Hf$_{9}$Os$_{7}$Hg$_{2}$Bi$_{2}$ (space group P4mm, tetragonal) by the learned potential PET-MAD, at its own relaxed structure and not DFT's -> volume, as a learned potential alone relaxes it 19.59 Å³ per atom, formation energy, as a learned potential alone relaxes it -0.532 eV per atom, energy above rivals, as a learned potential alone relaxes it 56 meV per atom
Ga₅NdRu₂ (space group Immm, No. 71) by the learned potential PET-OMat, at its own relaxed structure and not DFT's -> volume, as a learned potential alone relaxes it 18.37 Å³ per atom, formation energy, as a learned potential alone relaxes it -0.377 eV per atom, energy above rivals, as a learned potential alone relaxes it 111 meV per atom
CaNi4Si4 (space group I4/m) by a learned potential, which relaxed it where DFT didn't -> volume, as a learned potential alone relaxes it 14.54 Å³ per atom, formation energy, as a learned potential alone relaxes it -0.496 eV per atom, energy above rivals, as a learned potential alone relaxes it 58 meV per atom
NaLaFeO$_{3}$Cl (space group P4/nmm, tetragonal) by the learned potential PET-OMATPES, at its own relaxed structure and not DFT's -> volume, as a learned potential alone relaxes it 14.85 Å³ per atom, formation energy, as a learned potential alone relaxes it -2.448 eV per atom, energy above rivals, as a learned potential alone relaxes it 100 meV per atom
Ca2Ir2I (space group P-6m2) by a learned potential, which relaxed it where DFT didn't -> volume, as a learned potential alone relaxes it 26.44 Å³ per atom, formation energy, as a learned potential alone relaxes it -0.761 eV per atom, energy above rivals, as a learned potential alone relaxes it 53 meV per atom
MgNiSi (space group P$\bar{6}$2m, hexagonal) by a learned potential, which relaxed it where DFT didn't -> volume, as a learned potential alone relaxes it 14.06 Å³ per atom, formation energy, as a learned potential alone relaxes it -0.311 eV per atom, energy above rivals, as a learned potential alone relaxes it 105 meV per atom
TiMoNi$_{2}$B$_{2}$ (space group Pmn2$_{1}$, orthorhombic) by the learned potential PET-OMATPES, at its own relaxed structure and not DFT's -> volume, as a learned potential alone relaxes it 10.20 Å³ per atom, formation energy, as a learned potential alone relaxes it -0.591 eV per atom, energy above rivals, as a learned potential alone relaxes it 45 meV per atom
Li$_{4}$Ca$_{3}$Ge$_{4}$ (space group Immm, orthorhombic) by a learned potential, which relaxed it where DFT didn't -> volume, as a learned potential alone relaxes it 20.43 Å³ per atom, formation energy, as a learned potential alone relaxes it -0.467 eV per atom, energy above rivals, as a learned potential alone relaxes it 66 meV per atom